First-principles data

- Ba7Se2Cl10 in C2/m: PBE magnetic moment 0.00 μB/formula unit
- trigonal Gd2CI2 in P-3m1, trigonal: r²SCAN+rVV10 magnetic moment 0.00 μB/formula unit
- ZnB6N6 in Cm: r2SCAN magnetic moment 0.00 μB/formula unit
- tetragonal YCo2As2 in I4/mmm, tetragonal: r2SCAN magnetic moment 1.73 μB/formula unit